crystal	space group	method	remark	Pugh ratio (K/G)	longitudinal wave speed cL [km/s]	shear sound velocity [km/s]	Debye sound velocity vD [km/s]	TD [K]	lower limit of lattice thermal conductivity [W/m·K]
niobium(V) oxide	P2_1/m	r2SCAN+rVV10	-	1.27	4.78	2.96	3.27	421	1.1
PdRh9V2	P4/mmm	r2SCAN	metallic, and in good metals electrons carry most of the heat	1.82	6.34	3.57	3.97	495	1.3
Zn2CuTi	P4/mmm	r2SCAN	metallic, and in good metals electrons carry most of the heat	1.99	5.34	2.93	3.27	405	1.1
Al3Co2Ti3	P-62m	r2SCAN	metallic, and in good metals electrons carry most of the heat	1.63	7.18	4.17	4.63	564	1.4
c-zirconium(IV) nitride	-	r2SCAN	-	1.77	6.95	3.95	4.39	586	1.7
Zn13Cu	C2/m	r2SCAN	metallic, and in good metals electrons carry most of the heat	4.53	3.99	1.65	1.86	230	0.69
Rb3CrO8	I-42m	r2SCAN	-	2.16	3.91	2.09	2.34	277	0.72
GaRh4Sc3	R-3m	r2SCAN	metallic, and in good metals electrons carry most of the heat	2.34	5.60	2.92	3.27	389	1.0
ordered CdSnSb0.5P1.5	C2	r2SCAN+rVV10	-	2.19	4.33	2.31	2.58	255	0.55
hexagonal ZnIn2S4	P-3m1	r2SCAN+rVV10	-	2.40	3.75	1.94	2.17	227	0.52
TaV2W2Si10	I4/mmm	r2SCAN	metallic, and in good metals electrons carry most of the heat	1.16	7.56	4.78	5.26	661	1.7
PbSrSiO4	P2_12_12_1	r2SCAN	-	1.62	4.58	2.67	2.96	360	0.92
MgPt2O6	P-31m	r2SCAN	metallic, and in good metals electrons carry most of the heat	2.11	5.19	2.80	3.12	418	1.2
Zr6CrAs2	P-62m	r2SCAN	metallic, and in good metals electrons carry most of the heat	1.76	5.24	2.98	3.31	363	0.85
FeSn2C6N6	P-3	r2SCAN+rVV10	-	1.34	3.80	2.32	2.57	307	0.76
InTi2	I4/mmm	r2SCAN	metallic, and in good metals electrons carry most of the heat	2.46	5.10	2.62	2.93	330	0.82
Hf4Ca4O11	Pm	r2SCAN	-	1.63	6.25	3.63	4.03	505	1.3
Al5CuPdBa	Imm2	r2SCAN	metallic, and in good metals electrons carry most of the heat	1.41	5.57	3.36	3.72	413	0.95
La3Zn2Ga9	Immm	r2SCAN	metallic, and in good metals electrons carry most of the heat	1.61	4.39	2.56	2.84	310	0.71
ZnPd6Cr	P4/mmm	r2SCAN	metallic, and in good metals electrons carry most of the heat	3.13	4.74	2.24	2.52	307	0.86
PtRh2Fe	P4/mmm	r2SCAN	metallic, and in good metals electrons carry most of the heat	1.96	5.52	3.04	3.39	420	1.1
In4CuCoSc2	Amm2	r2SCAN	metallic, and in good metals electrons carry most of the heat	2.21	4.33	2.30	2.57	286	0.69
IrPS	P2_13	r2SCAN	-	1.47	6.47	3.87	4.28	515	1.3
NaCaBe2B2O6F	Cc	r2SCAN	-	1.41	7.53	4.55	5.03	693	2.0